Calculated properties

Calculations on a zinc-on-silicon antisite in clinopyroxene zinc metasilicate with HSE06 (remark: further charges may be stable) yield an E(0/1-) - E_VBM of 1.81 eV, an E_CBM - E(0/1-) of 3.73 eV, an E(1-/2-) - E_VBM of 2.22 eV and an E_CBM - E(1-/2-) of 3.32 eV. With r2SCAN+rVV10, we obtain for CsAg2NbBr8 (#2) a Cs 5p PDOS per atom integrated over occupied states of 6.0, an occupied Cs 5p band centre relative to the VBM of -7.79 eV, an Ag 4d PDOS per atom integrated over occupied states of 9.9, an occupied Ag 4d band centre relative to the VBM of -2.74 eV, a Nb 4d PDOS per atom integrated over occupied states of 3.6 and a Br 4p PDOS per atom integrated over occupied states of 5.4. With r²SCAN, we obtain for Li2SrNiH8 (#164) an abs(C_Q) for Sr of 22.8 MHz, a highest nuclear quadrupole resonance frequency of strontium of 3.80 MHz, a principal component of the electric field gradient at the nickel site of 0.53 ×10²¹ V/m², a η_Q(Ni) of 0.00, an abs(C_Q) for Ni of 2.06 MHz and a highest nuclear quadrupole resonance frequency of nickel of 1.03 MHz. Calculations on NbS (P-6m2) with r²SCAN yield a G-modulus of 106 GPa and a Young modulus of 269 GPa.